Computed values

When the Mg-Yb-Ga compound MgYbGa4 (space group P-6m2, hexagonal) is calculated with r2SCAN, the volume of the conventional unit cell (Z = 1) is 113.7 Å³ and the volume per atom is 18.95 Å³.
We ran PET-OMat-S (machine-learned potential) on the Fe-Ga compound FeGa4 (space group P4/mmm, tetragonal) and found that its volume of the conventional unit cell is 86.09 Å³, its number of atoms in the cell is 5 and its volume per atom is 17.22 Å³.
When indium aluminum nitride (In5AlN6) (space group R3, rhombohedral) is calculated with PET-OMAD-S (machine-learned potential), the volume of the conventional unit cell (hexagonal axes, 36 atoms) is 523.7 Å³.
We ran r²SCAN+U on silver plutonium fluoride (AgPu2F8) (space group P-1, triclinic) and found that its volume of the conventional unit cell (Z = 1) is 144.5 Å³.
We ran HSE06 on scandium silicide (Sc3Si5) (space group P-62m, hexagonal) and found that its volume of the conventional unit cell (Z = 1) is 132.9 Å³.
When Ga4PAs2Sb (space group I-42m) is calculated with GFN1-xTB (tight binding), the volume of the conventional unit cell is 395.4 Å³ and the number of formula units Z is 2.
We ran MS-PBEl on MgCu2SnS4 (space group P-42m) and found that its volume of the conventional unit cell is 167.5 Å³, its number of atoms in the cell is 8 and its volume per atom is 20.94 Å³.
We ran PET-OMat-S (machine-learned potential) on the Ni-Co-Sn compound NiCoSn4 (space group I422, tetragonal) and found that its volume of the conventional unit cell is 226.8 Å³ and its number of formula units Z is 2.
When cadmium titanium carbide (CdTi2C) (space group R3m, rhombohedral) is calculated with rMS-RPBEl, the volume of the conventional unit cell (hexagonal axes) is 180.9 Å³ and the number of formula units Z is 3.
When Zr5PbC3Ge3 (space group P3m1, trigonal) is calculated with PET-MAD-S 1.6 (machine-learned potential), the volume of the conventional unit cell (Z = 1) is 251.0 Å³.
When manganese iron boride (MnFeB) (space group C2/m, monoclinic) is calculated with r2SCAN, the volume of the conventional unit cell is 113.2 Å³ and the number of atoms in the cell is 12.
We ran r2SCAN on potassium copper sulfide (KCuS2) (space group C2/c, monoclinic) and found that its volume of the conventional unit cell (Z = 4) is 434.1 Å³.
We ran r2SCAN on Zn2HgSeTe2 (space group P3m1, trigonal) and found that its volume of the conventional unit cell (6 atoms) is 173.2 Å³.
When ZnGeAs2 (space group P-4m2) is calculated with HSE06, the volume of the conventional unit cell is 90.92 Å³, the number of formula units Z is 1 and the volume per atom is 22.73 Å³.
We ran r2SCAN on yttrium iron germanide (Y3Fe2Ge4) (space group C2/m, monoclinic) and found that its volume of the conventional unit cell is 349.4 Å³, its number of formula units Z is 2 and its volume per atom is 19.41 Å³.
When AcBr2I (space group Cmcm, orthorhombic) is calculated with r2SCAN, the volume of the conventional unit cell (Z = 4) is 558.4 Å³.